crystal  symmetry  theory  remark  result
HfNiSi  P4/nmm  N12  -  c33 329.9 GPa; c44 106.8 GPa; Hill-averaged Poisson ratio 0.270; vL (polycrystal) 5.653 km s⁻¹; S-wave velocity of the polycrystalline material 3.175 km s⁻¹; Debye temperature derived from elastic moduli 431.5 K
In3NaS5  Pbam  r²SCAN  -  elastic constant C44 24.5 GPa; elastic constant C55 26.6 GPa; elastic constant C66 25.6 GPa
CuMg3PtY3Zn  P-6  r²SCAN  -  bare plasma frequency ωpl 3.74 eV; root mean square (RMS) electron velocity on the Fermi surface 3.88 ×10⁵ m/s; ρλ 15.6 ×10⁻¹⁶ Ω m²; lowest free-carrier plasma energy 3.26 eV; largest intraband plasma frequency 4.54 eV; resistivity × MFP along the best axis 9.69 ×10⁻¹⁶ Ω m²
ordered Ga0.5Al0.5P0.25As0.75  Pmm2  r²SCAN  -  computed width of the largest electronic gap close to EF 1.562 eV; computed energy gap between occupied and unoccupied states 1.562 eV
Ni3TeO6  R3  r²SCAN+U  -  elastic constant C15 0.3 GPa
La2Ni5Pt5  Pmmm  r²SCAN  -  DOS at the Fermi level 0.66 per eV per atom
Nb3S6Sn  P6322  HSE06+SOC  -  undoped thermopower S at 600 K with relaxation time inversely proportional to the DOS 4 μV K⁻¹; undoped thermopower S at 900 K with relaxation time inversely proportional to the DOS 1 μV K⁻¹
AuCu3Hf2  P4mm  r²SCAN  metallic, and in good metals electrons carry most of the heat  K/G 3.63; longitudinal sound velocity 4.01 km s⁻¹; transverse speed of sound 1.80 km s⁻¹; vm 2.03 km s⁻¹; θD 241 K; minimum lattice contribution to the thermal conductivity 0.67 W/m·K